Computed values

Al₂AgNi in R3m, no. 160 / r²SCAN / cell volume (hexagonal axes): 175.1 Å³ / number of atoms in the cell: 12
K₅Rb₃O₄ in Cm, no. 8 / r²SCAN / unit cell volume: 554.2 Å³ / number of formula units Z: 2
WLa₂O₆ in I4̄2m, no. 121 / PET-MAD-S 1.6 (machine-learned potential) / unit cell volume (18 atoms): 298.0 Å³ / volume per atom: 16.55 Å³
Al₄Nb₂Sc in I4/mmm, no. 139 / WC / unit cell volume: 245.7 Å³ / number of formula units Z: 2
CuAl2-type Ta2Ni in I4/mcm / EAM (force field) / unit cell volume: 185.2 Å³ / number of formula units Z: 4
AlGaB₂O₆ in P2₁/c, no. 14 / r²SCAN / unit cell volume: 322.0 Å³ / number of atoms in the cell: 40 / volume per atom: 8.050 Å³
V₂Ba₂TeO₁₀ in Pbca, no. 61 / r²SCAN / volume of the conventional unit cell: 843.0 Å³ / number of atoms in the cell: 60
BiNS₂F₆ in Cmmm, no. 65 / HSE06+D3 (remark: doubtful: two programs disagree under rev-vdW-DF2) / unit cell volume: 369.5 Å³ / number of formula units Z: 2
AlRu₃YP in P6̄m2, no. 187 / PET-OMat-S (machine-learned potential) / unit-cell volume: 98.31 Å³ / number of atoms in the cell: 6
CoC (cobalt monocarbide) in Pnma, no. 62 / r²SCAN / cell volume V: 66.48 Å³ / number of formula units Z: 4
AlInCu₂OSe₃ in P1, no. 1 / GGA-PBEsol / unit cell volume: 155.5 Å³ / number of formula units Z: 1
AgLi₃Cl₄ in R3m, no. 160 / PET-OMat-S (machine-learned potential) / volume of the unit cell (hexagonal axes): 540.3 Å³ / number of atoms in the cell: 24 / volume per atom: 22.51 Å³